{"formula": "Li3Ga6N7", "sg": "R-3m", "xc": "HSE06 hybrid DFT", "unit cell volume (hexagonal axes) [Å³]": 502.1, "number of atoms in the cell": 48}
{"formula": "RbAgS", "sg": "Cmcm", "xc": "r2SCAN meta-GGA", "volume of the conventional unit cell (12 atoms) [Å³]": 355.6, "volume per atom [Å³]": 29.63}